Simulation summary

[PBEsol] chalcopyrite AgGaSe2 [I-42d]: volume of the conventional unit cell = 388.8 Å³, number of atoms in the cell = 16
[PET-MAD-S 1.6 (machine-learned potential)] In2AlGaN3As [Cm]: unit cell volume = 250.3 Å³, number of formula units Z = 2, volume per atom = 15.64 Å³
[PET-OMAD-S (machine-learned potential)] NbRh [P4/mmm]: unit cell volume = 30.62 Å³, number of atoms in the cell = 2
[r2SCAN+rVV10] K2S2 [P-62m]: volume of the conventional unit cell (12 atoms) = 357.2 Å³